Calculated properties

Mg2NiAl [P63/mmc] was studied in r²SCAN, where its crystal density equals 3.358 g cm⁻³, its average nearest-neighbour interatomic distance equals 2.634 Å, its unit-cell parameter a equals 4.254 Å, its lattice constant c equals 8.474 Å and its average distance between Ni and its 11 nearest neighbours equals 2.730 Å.